We ran r2SCAN on KAu4In2 (space group I4/mcm) and found that its absorption of a small sphere in water (400 to 700 nm) is 24 μm²/μm³ and its absorption of a small sphere in water (700 to 1350 nm) is 5.0 μm²/μm³.
When the thallium copper neptunium oxide Tl2CuNp3O12 (space group No. 2) is calculated with r2SCAN+U, the magnetisation is 0.073 T.
When Pt3Au2 intermetallic (space group No. 166) is calculated with HSE06, the computed band gap is 0.00 eV.
We ran r2SCAN on the rhodium boride Rh7B3 (space group No. 186) and found that its resistivity at 300 K of a square wire 8 nm wide in r2SCAN, with any correction for spin-orbit coupling is 117.1 μΩ cm, its Drude lifetime of the electrons at 300 K is 7.42 fs, its phonon-limited resistivity at 77 K by Ziman's formula in r2SCAN, with any correction for spin-orbit coupling is 17.99 μΩ cm, its plasma energy in r2SCAN is 2.45 eV, its rise of the phonon-limited resistivity with temperature at 300 K in r2SCAN, with any correction for spin-orbit coupling is 0.366 % per K and its ratio of the highest to the lowest resistivity by direction in r2SCAN, with any correction for spin-orbit coupling is 1.07.
We ran r2SCAN on HfTiFe2 intermetallic (space group No. 123) and found that its states at Fermi level with spin-orbit coupling is 0.17 per eV per atom and its cohesive energy with spin-orbit coupling is 5.12 eV/atom.
When the rubidium technetium fluoride Rb2TcF6 (space group No. 164) is calculated with r2SCAN, the mean on site force constant (Rb) is 36 N/m, the mean on site force constant (Tc) is 669 N/m and the mean on site force constant (F) is 126 N/m.
We ran r2SCAN+D3(BJ) on Zr2Pt2Se7Te (space group No. 156) (+0.5% axial strain in the [1-100] direction) and found that its density of states within about 0.4 eV of the Fermi level is 0.189 states/eV per atom, its energy relative to the unstrained cell is 0.218 meV/atom and its uniaxial stress, positive in tension is 0.560 GPa.
We ran r2SCAN on the (111) face of calcium copper oxide CaCuO2 (space group No. 65) (terminated by a half-occupied layer of O over O and CaCu) and found that its surface energy is 0.98 J/m².
We ran HSE06 on the calcium aluminum sulfide CaAl4S7 (space group No. 31) and found that its computed least direct gap is 4.53 eV and its computed band gap with spin-orbit coupling is 4.51 eV.
When the cadmium zinc sulfide CdZnS2 (space group No. 31) is calculated with r2SCAN (remark: signs depend on the cell's orientation), the electrons' part of the Pockels coefficient (r33) is 1.73 pm/V, the electrons' part of the Pockels coefficient (r13) is -0.76 pm/V, the electrons' part of the Pockels coefficient (r23) is -0.72 pm/V, the electrons' part of the Pockels coefficient (r51) is -0.74 pm/V and the electrons' part of the Pockels coefficient (r42) is -0.73 pm/V.
We ran r2SCAN on BiRuSbO6 (space group P-31c) and found that its largest spin moment within a sphere is 1.13 μB.
When CsPaOS2 (space group No. 11) is calculated with r2SCAN+rVV10, the volume is 29.4 Å³ per atom.
When conduction electrons in scandium titanium oxide Sc4Ti3O12 (space group No. 1) is calculated with r2SCAN+SOC, the highest power factor over relaxation time (300 K) is 6.6 ×10¹⁰ W/(m K² s), the highest power factor over relaxation time (600 K) is 9.1 ×10¹⁰ W/(m K² s) and the highest power factor over relaxation time (900 K) is 9.4 ×10¹⁰ W/(m K² s).
When YSn2 (space group Cmcm) is calculated with r2SCAN, the width of hyperbolic range is 0.00 eV and the mean interband ε2 from 800 to 2500 nm is 37.
When VNiRhPd intermetallic (space group No. 119) is calculated with r2SCAN, the mean spins within spheres (V) is 0.76 μB.
We ran PBEsol on the sodium potassium iodide Na4KI5 (space group No. 71) (remark: without LO-TO splitting) and found that its top optical phonon is 158 cm⁻¹.